formula & space group & theory & result \\
\hline
LaRh3C & Pm-3m & DFT-r2SCAN & V_zz(La) 0.00 ×10²¹ V/m²; V_zz(Rh) -1.54 ×10²¹ V/m²; EFG asymmetry parameter η at the Rh site 0.00; V_zz(C) 0.00 ×10²¹ V/m² \\
Sc3RhInAl2Ge2 & Amm2 & DFT-r2SCAN & V_zz(Al) -2.84 ×10²¹ V/m²; EFG asymmetry parameter η at the Al site 0.53; Al quadrupolar coupling constant C_Q (absolute value) 10.1 MHz; highest nuclear quadrupole resonance frequency of aluminum 2.88 MHz; V_zz(Ge) -6.39 ×10²¹ V/m²; EFG asymmetry parameter η at the Ge site 0.55 \\
Fe1 Nb1 Te2 & P2_1/c, no. 14 & r²SCAN+rVV10 & V_zz(Fe) 4.98 ×10²¹ V/m²; EFG asymmetry parameter η at the Fe site 0.17; V_zz(Nb) 7.76 ×10²¹ V/m²; EFG asymmetry parameter η at the Nb site 0.69; Nb quadrupolar coupling constant C_Q (absolute value) 60.0 MHz; highest nuclear quadrupole resonance frequency of niobium 9.60 MHz \\
Ni2CoGe & P4/mmm & DFT-r2SCAN & V_zz(Ni) -4.99 ×10²¹ V/m²; EFG asymmetry parameter η at the Ni site 0.40; Ni quadrupolar coupling constant C_Q (absolute value) 19.6 MHz; highest nuclear quadrupole resonance frequency of nickel 10.0 MHz; V_zz(Co) 6.05 ×10²¹ V/m²; EFG asymmetry parameter η at the Co site 0.49 \\
C1 Ca3 Ir2 & C2/c, no. 15 & DFT-r2SCAN & V_zz(C) -4.49 ×10²¹ V/m²; EFG asymmetry parameter η at the C site 0.12 \\
HoZn2 & Imma & DFT-r2SCAN & V_zz(Zn) 5.07 ×10²¹ V/m²; EFG asymmetry parameter η at the Zn site 0.02; Zn quadrupolar coupling constant C_Q (absolute value) 15.0 MHz; highest nuclear quadrupole resonance frequency of zinc 4.49 MHz \\
Ag1 In1 Se3 Zr1 & P2_1/m, no. 11 & r²SCAN+rVV10 & V_zz(Ag) -0.89 ×10²¹ V/m²; EFG asymmetry parameter η at the Ag site 0.21; V_zz(In) 2.65 ×10²¹ V/m²; EFG asymmetry parameter η at the In site 0.53; In quadrupolar coupling constant C_Q (absolute value) 49.5 MHz; highest nuclear quadrupole resonance frequency of indium 8.07 MHz \\
Sr3CuIrO6 & C2/c & DFT-r2SCAN & V_zz(Cu) -4.59 ×10²¹ V/m²; EFG asymmetry parameter η at the Cu site 0.39; Cu quadrupolar coupling constant C_Q (absolute value) 24.4 MHz; highest nuclear quadrupole resonance frequency of copper 12.5 MHz \\
C12H17N3O2S & Pc, no. 7 & r²SCAN+rVV10 & V_zz(S) 21.4 ×10²¹ V/m²; EFG asymmetry parameter η at the S site 0.43; S quadrupolar coupling constant C_Q (absolute value) 35.9 MHz; highest nuclear quadrupole resonance frequency of sulfur 18.5 MHz \\
B1 Nb3 Si1 & Cmcm, no. 63 & DFT-r2SCAN & V_zz(Si) 0.50 ×10²¹ V/m²; EFG asymmetry parameter η at the Si site 0.28; V_zz(B) -0.28 ×10²¹ V/m²; EFG asymmetry parameter η at the B site 0.61; B quadrupolar coupling constant C_Q (absolute value) 0.279 MHz; highest nuclear quadrupole resonance frequency of boron 0.148 MHz \\